Simulation summary

AgLa2Y [P4mm] by DFT-r2SCAN (remark: doubtful) => lattice constant c 9.001 Å
O [P4_2/mnm], pressure: 1.5 GPa by HSE06+D3 => lattice constant c 3.354 Å, density 1.693 g/cm³; vs measured: O2 (solid) at ambient pressure: density 1.512 g/cm³ (30 K)
CaMg2Ag2 [I4/mmm], biaxial ε_∥ = -1%, (100) plane by DFT-r2SCAN => lattice constant c 12.44 Å, density 4.373 g/cm³, mean distance to the nearest neighbour 2.857 Å, shortest distance from Ag to its first shell of neighbours 2.694 Å, longest distance from Ag to its first shell of neighbours 2.788 Å